Calculated properties

## Au-Pd-Al compound Au2PdAl [P4/mmm]
DFT (r2SCAN) results
imaginary part of the dielectric constant due to interband transitions at 0.5 eV: 26
imaginary part of the dielectric constant due to interband transitions at 0.75 eV: 13
imaginary part of the dielectric constant due to interband transitions at 1 eV: 18
imaginary part of the dielectric constant due to interband transitions at 1.25 eV: 21
imaginary part of the dielectric constant due to interband transitions at 1.5 eV: 16
imaginary part of the dielectric constant due to interband transitions at 2 eV: 13

## MgScNO [P4/mmm]
DFT-PBEsol results
remark: doubtful: two programs disagree under PBEsol
direction-averaged optical dielectric constant: 9.095
directionally averaged long-wavelength refractive index: 3.016